{"formula": "TiMoTeSeS2", "sg": "P-3m1", "case": "temperature: 300, bands: hse06, doping: 20", "xc": "Boltzmann transport with scattering in proportion to the density of states (r2SCAN's bands fitted to HSE06's, with spin-orbit coupling)", "S (n-type, 10²⁰ cm⁻³, 300 K, τ ∝ 1/DOS) [μV K⁻¹]": -142, "Seebeck coefficient at 300 K and a hole concentration of 10²⁰ cm⁻³ (scattering rate proportional to the DOS) [μV K⁻¹]": 108}
{"formula": "Nb4MoC2N3", "sg": "P-6m2", "xc": "DFT (r2SCAN)", "ρ [g/cc]": 8.148, "average nearest-neighbor distance [Å]": 2.217, "cell length a [Å]": 2.964, "unit-cell parameter c [Å]": 14.30, "mean distance between the molybdenum site and the 6 closest atoms [Å]": 2.195}
{"formula": "C16H20S2", "sg": "No. 2", "case": "at a pressure of 2 GPa", "xc": "HSE06+D3(BJ)", "calculated minimum direct energy gap [eV]": 3.214}
{"formula": "Hf2Zr2TiC3N2", "sg": "No. 187", "xc": "DFT (r2SCAN)", "atomic volume [Å3/atom]": 12.0}